[r²SCAN+rVV10] C15 NbCo2 (space group Fd-3m): magnetic moment per formula unit = 3.31 μB